First-principles data

formula & space group & theory & result \\
\hline
NaMgAs & Pnma & a calculation of effective masses (r2SCAN on HSE06+D3's structure, without spin-orbit coupling) & lowest hole effective mass in any crystal direction 0.34 m_e; mh* along the heaviest direction 2.68 m_e; VB1–VB2 splitting at the VBM 0.23 eV; minimum CB to CB+1 separation ΔE_min around the CBM 0.48 eV; smallest energy separation to the next band among states near the valence band maximum 0.01 eV; mean m* of the heavier charge carrier (r²SCAN) 0.73 m_e \\
monoclinic AlGaO3 & C2/m & a calculation of effective masses (r2SCAN on HSE06's structure, without spin-orbit coupling) & lowest hole effective mass in any crystal direction 2.20 m_e; mh* along the heaviest direction 6.73 m_e; VB1–VB2 splitting at the VBM 0.68 eV; minimum CB to CB+1 separation ΔE_min around the CBM 2.22 eV; smallest energy separation to the next band among states near the valence band maximum 0.32 eV \\
Th2N2S & P-3m1 & a calculation of effective masses (r2SCAN on HSE06's structure, without spin-orbit coupling) & lowest hole effective mass in any crystal direction 0.66 m_e; mh* along the heaviest direction 34.84 m_e; VB1–VB2 splitting at the VBM 1.72 eV; minimum CB to CB+1 separation ΔE_min around the CBM 1.57 eV; smallest energy separation to the next band among states near the valence band maximum 0.84 eV \\
LuCu3Se2I2 & R3m & a calculation of effective masses (r2SCAN on HSE06's structure, without spin-orbit coupling) & lowest hole effective mass in any crystal direction 0.856 m_e; mh* along the heaviest direction 6.106 m_e; VB1–VB2 splitting at the VBM 0.00 eV \\
AlScSe3 & Ama2 & a calculation of effective masses (r2SCAN on HSE06+D3's structure, without spin-orbit coupling) & lowest hole effective mass in any crystal direction 0.24 m_e; mh* along the heaviest direction 2.51 m_e; VB1–VB2 splitting at the VBM 0.20 eV; minimum CB to CB+1 separation ΔE_min around the CBM 0.05 eV; smallest energy separation to the next band among states near the valence band maximum 0.10 eV; energy separation between the CBM and the opposite-spin conduction band edge 0.00 eV \\
2H-ScCuO2 & - & a calculation of effective masses (r2SCAN on HSE06's structure, without spin-orbit coupling) & lowest hole effective mass in any crystal direction 2.43 m_e; mh* along the heaviest direction 11.2 m_e; VB1–VB2 splitting at the VBM 0.00 eV; minimum CB to CB+1 separation ΔE_min around the CBM 0.40 eV; smallest energy separation to the next band among states near the valence band maximum 0.00 eV \\
Na2KBN2 & I4/mmm & a calculation of effective masses (r2SCAN on HSE06's structure, without spin-orbit coupling) & lowest hole effective mass in any crystal direction 2.66 m_e; mh* along the heaviest direction 2.86 m_e; VB1–VB2 splitting at the VBM 0.33 eV; smallest r²SCAN direct gap between the first and second conduction bands near the band edge 2.33 eV; smallest energy separation to the next band among states near the valence band maximum 0.00 eV \\
InLuS2 & R-3m & r2SCAN & lowest hole effective mass in any crystal direction 0.16 m_e; mh* along the heaviest direction 0.62 m_e; VB1–VB2 splitting at the VBM 1.52 eV; minimum CB to CB+1 separation ΔE_min around the CBM 0.44 eV; min[E_VB1(k) − E_VB2(k)] for the top two valence bands near the VBM (r2SCAN) 1.42 eV \\
kyawthuite (BiSbO4) & - & a calculation of effective masses (r2SCAN on HSE06's structure, without spin-orbit coupling) & lowest hole effective mass in any crystal direction 0.96 m_e; mh* along the heaviest direction 16.55 m_e; VB1–VB2 splitting at the VBM 0.21 eV; minimum CB to CB+1 separation ΔE_min around the CBM 0.61 eV; smallest energy separation to the next band among states near the valence band maximum 0.10 eV \\